Computed values

PdAlCr4S8 in I-4m2 by DFT (r2SCAN) -> bulk elastic modulus 96 GPa
La$_{2}$O$_{2}$Te (102) [I4/mmm] on top of Cu$_{3}$NbSe$_{4}$ (100) [P$\bar{4}$3m] by r2SCAN+rVV10 -> minimum distance across the interface d$_{min}$ 2.52 Å
MnFeAl in Pnma by DFT (r2SCAN) -> average formation energy E$_{f}$ for a vacancy set 2.03 eV
La2PtCu in P21/m by DFT (r2SCAN) -> intraband plasma frequency 3.99 eV, v$_{F}$,rms 3.99 ×10⁵ m/s, electrical resistivity times electron MFP 13.6 ×10⁻¹⁶ Ω m², ω$_{p}$,min 3.65 eV, ħω_p (max) 4.48 eV, ρλ along the most favorable axis 10.9 ×10⁻¹⁶ Ω m²
InSe (0001) [P6$_{3}$/mmc] on top of AlInAs$_{2}$ (100) [P$\bar{4}$m2] [zincblende (110)] by r2SCAN+rVV10 -> interfacial work of separation 0.20 J/m2, minimum distance across the interface d$_{min}$ 3.44 Å, interface dipole barrier -0.02 eV
SrAs2O6 in P63/mcm by DFT (r2SCAN) -> vibrational Helmholtz energy A$_{vib}$ at 50 K 79 meV atom⁻¹, vibrational Helmholtz energy A$_{vib}$ at 100 K 78 meV atom⁻¹, vibrational Helmholtz energy A$_{vib}$ at 200 K 70 meV atom⁻¹, vibrational Helmholtz energy A$_{vib}$ at 298 K 57 meV atom⁻¹, vibrational Helmholtz energy A$_{vib}$ at 600 K -18 meV atom⁻¹, vibrational Helmholtz energy A$_{vib}$ at 1000 K -171 meV atom⁻¹
Bi$_{2}$IrO$_{6}$ in P4$_{2}$/mnm by hybrid DFT (HSE06) -> calculated band gap 0.00 eV
WRh$_{6}$Pt$_{2}$ in C2/m by DFT (r2SCAN) -> nearest-neighbour Rh–Rh distance 2.64 Å, nearest-neighbour W–Rh distance 2.68 Å, nearest-neighbour Rh–Pt distance 2.69 Å
Ag$_{3}$At$_{2}$Cl in Imm2 by r2SCAN shifted to the HSE06 gap + spin-orbit coupling -> calculated offset of the absorption onset above the band gap 0.55 eV, direct absorption onset at α = 10 μm⁻¹ 2.81 eV, direct contribution to the absorption coefficient at 589 nm 5.8 per μm, ideal PCE at 0.5 μm absorber thickness (direct transitions only) 16.3 %
C6H6CaCl2N2O in Pc by r2SCAN+rVV10 -> effective mass of holes at 12° to the c-axis 5.2 m0, hole effective mass at 12° from the normal to the bc plane 15 m0
ScCu4Si2 in R-3m by DFT (r2SCAN) -> CIELAB lightness 69, colour parameter a* 20, yellowness (b*) 3, chroma C* 21
Fe$_{2}$CoNi$_{5}$ in Pmmm, [001] axis strained uniaxially by -2.4% by MEAM (force field) -> E(ε) − E(0) 3.808 meV atom⁻¹, axial stress under uniaxial loading (tensile positive) -4.434 GPa